Simulation summary

Cs₂Ag₂HgCl₆ (R-3m, #166) by r²SCAN+rVV10 -> zz component of the Cs electric-field-gradient tensor in its principal axis system 1.19 ×10²¹ V/m², electric field gradient asymmetry η at the cesium nucleus 0.00, magnitude of e²qQ/h at the Cs site 0.098 MHz, highest ν_NQR(Cs) 0.021 MHz, zz component of the Ag electric-field-gradient tensor in its principal axis system 19.7 ×10²¹ V/m², electric field gradient asymmetry η at the silver nucleus 0.00